{"formula": "VB deposited on β-Ga2O3(001)", "xc": "DFT-r2SCAN", "interface energy [J/m²]": 2.48}
{"formula": "ZrGa2 deposited on 6H-SiC(000-1)", "xc": "DFT-r2SCAN", "interface energy [J/m²]": 1.97}
{"formula": "Mo3Si on InAs(110)", "xc": "DFT-r2SCAN", "interface energy [J/m²]": 1.72}
{"formula": "MoP deposited on ZnO(10-10)", "xc": "DFT-r2SCAN", "interface energy [J/m²]": 1.67}
{"formula": "Ru2Si deposited on Si(111), with segregated Ba", "xc": "DFT-r2SCAN", "interface energy [J/m²]": -0.04}
{"formula": "Gd deposited on GaP(001)", "xc": "DFT-r2SCAN", "interface energy [J/m²]": -2.84}
{"formula": "SrGe deposited on O-terminated diamond(001)", "xc": "DFT-r2SCAN", "interface energy [J/m²]": -3.64}
{"formula": "Ru2Si deposited on CdSe(10-10)", "xc": "DFT-r2SCAN", "interface energy [J/m²]": 1.36}
{"formula": "ZrSi2 deposited on Si(001), with segregated La", "xc": "DFT-r2SCAN", "interface energy [J/m²]": 0.50}
{"formula": "HfSi deposited on SiGe(001)", "xc": "DFT-r2SCAN", "interface energy [J/m²]": 1.69}
{"formula": "CuAl deposited on InGaAs2(001)", "xc": "DFT-r2SCAN", "interface energy [J/m²]": 0.83}
{"formula": "Cu2Sb deposited on Ga2AsSb(110)", "xc": "DFT-r2SCAN", "interface energy [J/m²]": 0.53}
{"formula": "CuGa2 deposited on GaAs(001)", "xc": "DFT-r2SCAN", "interface energy [J/m²]": 0.80}
{"formula": "ErBi on Si(111)", "xc": "DFT-r2SCAN", "interface energy [J/m²]": 0.65}
{"formula": "Ni deposited on Ga2AsP(001)", "xc": "DFT-r2SCAN", "interface energy [J/m²]": 0.54}
{"formula": "Zr3In deposited on ZnO(0001)", "xc": "DFT-r2SCAN", "interface energy [J/m²]": -5.54}
{"formula": "Ta5Si3 deposited on 4H-SiC(0001)", "xc": "DFT-r2SCAN", "interface energy [J/m²]": 2.68}
{"formula": "CoAl on InP(110)", "xc": "DFT-r2SCAN", "interface energy [J/m²]": 1.44}
{"formula": "TiGa3 on c-BN(001)", "xc": "DFT-r2SCAN", "interface energy [J/m²]": 3.26}
{"formula": "YCu2 deposited on AlN(10-10)", "xc": "DFT-r2SCAN", "interface energy [J/m²]": 1.15}
{"formula": "NbB2 on β-Ga2O3(-201)", "xc": "DFT-r2SCAN", "interface energy [J/m²]": 0.74}
{"formula": "SrSi on Ge(111)", "xc": "DFT-r2SCAN", "interface energy [J/m²]": -0.0639}
{"formula": "Ti2Ga deposited on ZnO(0001)", "xc": "DFT-r2SCAN", "interface energy [J/m²]": -3.46}
{"formula": "ErBi on c-BN(110)", "xc": "DFT-r2SCAN", "interface energy [J/m²]": 2.81}